DFT-r2SCAN predicts that BaPtS₆ [#148] has a volume per atom of 21.9 Å³/atom.